At the r2SCAN+rVV10 level, monoclinic NiAsTe4 (space group P2/m) shows a worst-axis resistivity scaling figure of merit ρ_0 × λ of 23.0 ×10⁻¹⁶ Ω m².
According to r2SCAN, tetragonal Sc2HfPd (space group P4/mmm) has a worst-axis resistivity scaling figure of merit ρ_0 × λ of 33.5 ×10⁻¹⁶ Ω m².
At the r2SCAN level, Sr2Ni3GaGe4 (space group P-4m2) shows a worst-axis resistivity scaling figure of merit ρ_0 × λ of 25.5 ×10⁻¹⁶ Ω m².
According to r2SCAN, orthorhombic NbCuGa (space group Amm2) has a worst-axis resistivity scaling figure of merit ρ_0 × λ of 25.4 ×10⁻¹⁶ Ω m².
According to r2SCAN, Sc3IrGa5 (space group Amm2) has a worst-axis resistivity scaling figure of merit ρ_0 × λ of 54.2 ×10⁻¹⁶ Ω m².
At the r2SCAN level, La2Ag3InGa4 (space group P-4m2) shows a worst-axis resistivity scaling figure of merit ρ_0 × λ of 28.3 ×10⁻¹⁶ Ω m².
At the r2SCAN level, tetragonal Mg4Pt15Sn (space group P4/mmm) shows a worst-axis resistivity scaling figure of merit ρ_0 × λ of 18.8 ×10⁻¹⁶ Ω m².
According to r2SCAN, monoclinic Sc2FeCoGa4 (space group Pm) has a worst-axis resistivity scaling figure of merit ρ_0 × λ of 79.0 ×10⁻¹⁶ Ω m².
At the r2SCAN level, tetragonal ordered Mg0.75Zn0.25Al3 (space group P4/mmm) shows a worst-axis resistivity scaling figure of merit ρ_0 × λ of 9.22 ×10⁻¹⁶ Ω m².
According to r2SCAN, tetragonal ScRu4Sn3 (space group I4/mmm) has a worst-axis resistivity scaling figure of merit ρ_0 × λ of 28.2 ×10⁻¹⁶ Ω m².
At the r2SCAN level, monoclinic Ni2Pt4Cu5 (space group P2/m) shows a worst-axis resistivity scaling figure of merit ρ_0 × λ of 36.5 ×10⁻¹⁶ Ω m².
According to r2SCAN, tetragonal ScHf4Zr4 (space group I4/mmm) has a worst-axis resistivity scaling figure of merit ρ_0 × λ of 11.9 ×10⁻¹⁶ Ω m².
At the r2SCAN level, tetragonal LaNi2Sn2 (space group I4/mmm) shows a worst-axis resistivity scaling figure of merit ρ_0 × λ of 13.4 ×10⁻¹⁶ Ω m².
At the r2SCAN level, tetragonal V2WMn3 (space group P4/mmm) shows a worst-axis resistivity scaling figure of merit ρ_0 × λ of 11.8 ×10⁻¹⁶ Ω m² and a spin polarization of the current of 16 %.
At the r2SCAN level, orthorhombic ScPtIn4 (space group Cmcm) shows a worst-axis resistivity scaling figure of merit ρ_0 × λ of 41.2 ×10⁻¹⁶ Ω m².
At the r2SCAN level, YIrSi2 (space group Immm) shows a worst-axis resistivity scaling figure of merit ρ_0 × λ of 42.8 ×10⁻¹⁶ Ω m².
According to r2SCAN+rVV10, Y4CuTe2Se (space group P2/m) has a worst-axis resistivity scaling figure of merit ρ_0 × λ of 38.5 ×10⁻¹⁶ Ω m².
At the r2SCAN level, monoclinic Ag5Zn2Al4 (space group C2/m) shows a worst-axis resistivity scaling figure of merit ρ_0 × λ of 16.8 ×10⁻¹⁶ Ω m².
According to r2SCAN, monoclinic Ni3IrGa2 (space group P2/m) has a worst-axis resistivity scaling figure of merit ρ_0 × λ of 13.9 ×10⁻¹⁶ Ω m² and a spin polarization of the current of 6 %.
According to r2SCAN, orthorhombic Sc3RuPt2Ge3 (space group Amm2) has a worst-axis resistivity scaling figure of merit ρ_0 × λ of 48.3 ×10⁻¹⁶ Ω m².
According to r2SCAN, tetragonal AgZn8 (space group I4/mmm) has a worst-axis resistivity scaling figure of merit ρ_0 × λ of 7.89 ×10⁻¹⁶ Ω m².
According to r2SCAN, orthorhombic VCuGaAl (space group Pmmm) has a worst-axis resistivity scaling figure of merit ρ_0 × λ of 19.2 ×10⁻¹⁶ Ω m².
At the r2SCAN+rVV10 level, tetragonal Ba10As4O3 (space group I4/mmm) shows a worst-axis resistivity scaling figure of merit ρ_0 × λ of 142 ×10⁻¹⁶ Ω m².
At the r2SCAN+rVV10 level, rhombohedral CaYNi2 (space group R3m) shows a worst-axis resistivity scaling figure of merit ρ_0 × λ of 23.8 ×10⁻¹⁶ Ω m² and a spin polarization of the current of 16 %.
At the r2SCAN level, trigonal MgAu2ZnAl (space group P3m1) shows a worst-axis resistivity scaling figure of merit ρ_0 × λ of 15.5 ×10⁻¹⁶ Ω m².
According to r2SCAN+rVV10, monoclinic Ta2NbSe2S4 (space group Cm) has a worst-axis resistivity scaling figure of merit ρ_0 × λ of 924 ×10⁻¹⁶ Ω m².
According to r2SCAN, tetragonal ZrTcSb (space group I4/mmm) has a worst-axis resistivity scaling figure of merit ρ_0 × λ of 33.7 ×10⁻¹⁶ Ω m².
At the r2SCAN level, Li4Pd3Si (space group R32) shows a worst-axis resistivity scaling figure of merit ρ_0 × λ of 22.6 ×10⁻¹⁶ Ω m².
According to r2SCAN, tetragonal CaPd2GaGe (space group P4/nmm) has a worst-axis resistivity scaling figure of merit ρ_0 × λ of 17.5 ×10⁻¹⁶ Ω m².
According to r2SCAN, monoclinic Ag2Au3Ga2 (space group C2/m) has a worst-axis resistivity scaling figure of merit ρ_0 × λ of 17.3 ×10⁻¹⁶ Ω m².
According to r2SCAN, hexagonal ZrBeGe (space group P63/mmc) has a worst-axis resistivity scaling figure of merit ρ_0 × λ of 49.1 ×10⁻¹⁶ Ω m².
According to r2SCAN, tetragonal Pd4Au4Sn (space group I4/mmm) has a worst-axis resistivity scaling figure of merit ρ_0 × λ of 15.5 ×10⁻¹⁶ Ω m².